Computed values

## Pa6P2Te3S (C2/m, monoclinic)
r²SCAN+rVV10 results
permittivity at 633 nm (ε1): 2.5
permittivity at 633 nm (ε2): 9.5

## (001)-oriented Ba2ReO5 surface (Pnma, orthorhombic), top layer Ba, then O
r²SCAN results
remark: The ionisation energy lies outside the usual range, so it may be wrong
tensile surface stress averaged over directions: 0.2 N/m

## K2MoO2S2 (C2/c, monoclinic), neutral Mo self-interstitial, 28 atoms per supercell, pure elements as reference
HSE06 results
remark: doubtful
defect formation energy: 2.69 eV

## FeCoAl2 (P4/mmm, tetragonal)
r²SCAN results
interband ε2 (0.5 eV): 16
interband ε2 (0.75 eV): 18
interband ε2 (1 eV): 26
interband ε2 (1.25 eV): 36
interband ε2 (1.5 eV): 30
interband ε2 (2 eV): 21

## Ba4Bi2O9 (P-1, triclinic)
r²SCAN + spin-orbit coupling results
remark: The undoped crystal's own electrons and holes change the coefficient by 10 μV/K or more up to 10¹⁸ per cm³ at 900 K, and the second set's often at heavier doping and lower temperature too. Those values hang on the gap, and on giving electrons and holes the same relaxation time. r2SCAN usually makes a gap too narrow; The holes are so heavy that they may hop rather than move in bands, which the calculation assumes
undoped carriers of each sign (900 K): 8.3e+16 per cm³

## In3SI7 (P3m1)
r²SCAN+rVV10 results
energy above hull: 21 meV/atom
cohesive energy: 2.54 eV/atom
density: 5.34 g/cm³
formation energy with spin-orbit coupling: -0.609 eV/atom

## Sr2AlSiP (P2_1/m, monoclinic), conduction-band electrons
HSE06 + spin-orbit coupling results
Seebeck coefficient at 600 K (doping 1e+18 per cm³): -622 μV/K
Seebeck coefficient at 600 K (doping 1e+19 per cm³): -433 μV/K
Seebeck coefficient at 600 K (doping 1e+20 per cm³): -239 μV/K
Seebeck coefficient at 600 K (doping 1e+21 per cm³): -76 μV/K

## BaAuSbSe3 (P21/m), Mg substituting for Sb, 1 in 4
HSE06 results
density of states within about 0.4 eV of the Fermi level: 0.038 states/eV per atom